First-principles data

Calculations on Cl on O's site in scheelite-type ScVO4 in I41/a (in the growth that favours it most) with r2SCAN with HSE06 band edges (remark: further charges may be stable) yield a defect formation enthalpy with the Fermi energy at midgap of 1.42 eV.
With r2SCAN+U, we obtain for Sr₁₈Co₁₂O₃₅ in P1 a hole effective mass along a of 0.69 m_e.
With r2SCAN, we obtain for MnAu₆Sn in C2/m a bulk modulus B of 124 GPa.
With r2SCAN, we obtain for RbKCrO₄ in P2₁/m a magnitude of CQ(K) of 3.20 MHz, a highest nuclear quadrupole resonance frequency of potassium of 1.73 MHz, a Vzz(Cr) of 1.40 ×10²¹ V/m², an electric field gradient asymmetry η at the chromium nucleus of 0.38, a magnitude of CQ(Cr) of 5.09 MHz and a highest nuclear quadrupole resonance frequency of chromium of 2.60 MHz.
Calculations on Pd₈GaSn₂ in Immm with r2SCAN yield a mean Bader charge on palladium atoms of -0.29 e, a mean Bader charge on gallium atoms of 0.66 e and a mean Bader charge on tin atoms of 0.81 e.
With r2SCAN, we obtain for CaSi6N8 in Imm2 a me* along b of 0.85 m_e, an electron m* (∥ a) of 1.4 m_e and an electron effective mass along c of 3.4 m_e.
With r2SCAN+rVV10, we obtain for C7H14BiNO2S2 in P21 an E_above_hull of 139 meV atom⁻¹, a cohesive energy of the solid of 4.21 eV per atom, a ρ of 2.55 g/cc and an E_form (SOC) of -0.277 eV per atom.
Calculations on ScTiFe₄ in F4̄3m with r2SCAN yield a Re(ε) at 633 nm of -5.9 and an ε″(633 nm) of 32.